DFT results

Co4PtB3 (I4/mcm); r2SCAN meta-GGA; volume of the conventional unit cell (Z = 4): 298.9 Å³
elpasolite Rb₂NaGaF₆; r2SCAN meta-GGA; volume of the conventional unit cell: 588.0 Å³; number of atoms in the cell: 40
Ta₂VMo₂ (R3̄m); BLYP; volume of the conventional unit cell (hexagonal axes): 253.0 Å³; number of formula units Z: 3
LuIn6GaN8 (P3m1); r2SCAN meta-GGA; volume of the conventional unit cell (Z = 1): 243.2 Å³
SiSeS (I2₁2₁2₁); DFT-LDA; volume of the conventional unit cell (12 atoms): 270.2 Å³; volume per atom: 22.52 Å³
Y₄Ga₂N (I4/mmm); vdW-DF2; volume of the conventional unit cell: 344.7 Å³; number of atoms in the cell: 14; volume per atom: 24.62 Å³
Zr₁₅Ag₂Hg₂Sb (P4₂/m); r2SCAN+rVV10; volume of the conventional unit cell (Z = 2): 854.4 Å³
hexagonal InGaO3 (P63/mmc); DFT-LDA; volume of the conventional unit cell: 112.7 Å³; number of atoms in the cell: 10
ZrNiAl (P6̄2m); r2SCAN+rVV10; volume of the conventional unit cell: 141.6 Å³; number of atoms in the cell: 9
WNb₃C₃ (R3m); MS0; volume of the conventional unit cell (hexagonal axes): 252.1 Å³; number of formula units Z: 3; volume per atom: 12.00 Å³
GeSiC₂ (R3m); DFT (PBEsol); volume of the conventional unit cell (hexagonal axes): 133.3 Å³; number of atoms in the cell: 12
rock-salt lithium chloride; PET-OMAD-S (machine-learned potential); volume of the conventional unit cell: 129.9 Å³; number of formula units Z: 4